Calculated properties

According to GGA-PBEsol, MgCd2ZnTe4 (P-42m) has a mean atomic volume of 32.4 A^3/atom.

According to r2SCAN meta-GGA, NaAgTa2N4 (C2) (I-4 order) has a mean atomic volume of 15.1 A^3/atom.